Computed values

[r²SCAN with HSE06 band edges] Al2MoO6 (space group P42/mnm), antisite Al on the Mo sublattice, optimal growth conditions for forming the defect (remark: further charges may be stable): defect formation energy at the valence band maximum (q = -2) = 6.04 eV, defect formation energy at the valence band maximum (q = -3) = 7.60 eV
[DFT-r2SCAN] SrCaH2Cl2 (space group P4mm): magnitude of C_Q(Ca) = 0.733 MHz, highest NQR transition frequency for Ca = 0.157 MHz, V_zz(H) = -0.012 ×10²¹ V/m², (V_xx − V_yy)/V_zz at the H site = 0.91, magnitude of C_Q(H) = 0.0008 MHz, highest NQR transition frequency for H = 0.0008 MHz
[DFT-r2SCAN] 2H-copper scandium oxide (space group P63/mmc): electron polaron level below the CBM = 1.59 eV, energy gain on self-trapping of an excess electron = 0.50 eV, depth of the self-trapped electron level on Cu = 1.59 eV
[r²SCAN+rVV10] KSbTeSe (space group P21/m), (001) surface: surface IP = 5.11 eV